Computed values

crystal; space group; case; theory; frequency below which heat is carried in 100 nm grains (50%) [cm-1]; frequency below which heat is carried in 100 nm grains (90%) [cm-1]
ordered Mg0.5Zn0.5S; #33; at 600 K; r2SCAN; 62; 149
In2S2Te; #109; at 300 K; r2SCAN+rVV10; 33; 129
GaMnO5Y; #55; at 600 K; r2SCAN+U; 89; 286
AsO5P; #19; at 600 K; r2SCAN; 103; 283
BaCa2H14Ti2; #139; at 600 K; r2SCAN; 70; 213